When trigonal LaRhSeO6 (P312, #149) (temperature: 300) is calculated with PET-OMat, anharmonic (SCPH), on a structure that the potential relaxed and DFT didn't, the MLIP-based SCPH lowest static phonon frequency of the superlattice at 300 K is 45 cm^-1, the static ω of the softest cell-doubling phonon (T = 300 K, SCPH, ML potential) is 45 cm^-1, the static frequency of the lowest Γ-point optical phonon, if polar, at 300 K from SCPH with a machine-learned potential is 111 cm^-1, the anharmonicity metric σA (MLFF-based SCPH, T = 300 K) is 0.22, the SCPH phonon free energy at 300 K using a machine learning interatomic potential is 36.3 meV atom⁻¹ and the lowest temperature of dynamical stability from SCPH with an MLIP is 0.0 K. When rhombohedral lithium silver bromide (LiAgBr2) (R-3m, #166) (temperature: 300) is calculated with PET-OMAD, anharmonic (SCPH) (on a structure that the potential relaxed and DFT didn't), the MLIP-based SCPH lowest static phonon frequency of the superlattice at 300 K is 17 cm^-1, the static ω of the softest cell-doubling phonon (T = 300 K, SCPH, ML potential) is 31 cm^-1, the anharmonicity metric σA (MLFF-based SCPH, T = 300 K) is 0.51, the SCPH phonon free energy at 300 K using a machine learning interatomic potential is -59.7 meV atom⁻¹ and the lowest temperature of dynamical stability from SCPH with an MLIP is 0.0 K. When monoclinic BaSn2Ge2Te5 (C2/m, #12) (temperature: 300) is calculated with PET-OMAD, anharmonic (SCPH) (on a structure that the potential relaxed and DFT didn't), the MLIP-based SCPH lowest static phonon frequency of the superlattice at 300 K is -34 cm^-1, the static ω of the softest cell-doubling phonon (T = 300 K, SCPH, ML potential) is -26 cm^-1, the static frequency of the lowest Γ-point optical phonon, if polar, at 300 K from SCPH with a machine-learned potential is -34 cm^-1 and the anharmonicity metric σA (MLFF-based SCPH, T = 300 K) is 0.65. We ran PET-OMAD, anharmonic (SCPH), on a structure that the potential relaxed and DFT didn't on BaAuSnBi (Cmcm) (temperature: 300) and found that its MLIP-based SCPH lowest static phonon frequency of the superlattice at 300 K is 8 cm^-1, its static ω of the softest cell-doubling phonon (T = 300 K, SCPH, ML potential) is 15 cm^-1, its anharmonicity metric σA (MLFF-based SCPH, T = 300 K) is 0.50, its SCPH phonon free energy at 300 K using a machine learning interatomic potential is -84.3 meV atom⁻¹ and its lowest temperature of dynamical stability from SCPH with an MLIP is 0.0 K. We ran PET-OMAD, anharmonic (SCPH) (on a structure that the potential relaxed and DFT didn't) on orthorhombic ordered Cs0.5Rb0.25K0.25O (Pmm2, #25) (temperature: 300) and found that its MLIP-based SCPH lowest static phonon frequency of the superlattice at 300 K is -17 cm^-1, its static ω of the softest cell-doubling phonon (T = 300 K, SCPH, ML potential) is -17 cm^-1, its static frequency of the lowest Γ-point optical phonon, if polar, at 300 K from SCPH with a machine-learned potential is 15 cm^-1 and its anharmonicity metric σA (MLFF-based SCPH, T = 300 K) is 0.36. When YPt2Al (P63/mmc) (temperature: 300) is calculated with PET-MAD, anharmonic (SCPH), on a structure that the potential relaxed and DFT didn't, the MLIP-based SCPH lowest static phonon frequency of the superlattice at 300 K is 38 cm^-1, the static ω of the softest cell-doubling phonon (T = 300 K, SCPH, ML potential) is 38 cm^-1, the anharmonicity score σ^A with quantum zero-point fluctuations at 300 K from SCPH using an MLIP is 0.21, the SCPH phonon free energy at 300 K using a machine learning interatomic potential is -33.1 meV atom⁻¹, the lowest temperature of dynamical stability from SCPH with an MLIP is 0.0 K and the MLIP-based SCPH anharmonicity σ at T = 300 K excluding zero-point fluctuations is 0.20. When rhombohedral Sr2Ac2N3H (R-3m, #166) (temperature: 300) is calculated with PET-OMat, anharmonic (SCPH), on a structure that the potential relaxed and DFT didn't, the MLIP-based SCPH lowest static phonon frequency of the superlattice at 300 K is 9 cm^-1, the static ω of the softest cell-doubling phonon (T = 300 K, SCPH, ML potential) is 9 cm^-1, the static frequency of the lowest Γ-point optical phonon, if polar, at 300 K from SCPH with a machine-learned potential is 17 cm^-1, the anharmonicity metric σA (MLFF-based SCPH, T = 300 K) is 0.33, the SCPH phonon free energy at 300 K using a machine learning interatomic potential is -9.5 meV atom⁻¹ and the lowest temperature of dynamical stability from SCPH with an MLIP is 250 K.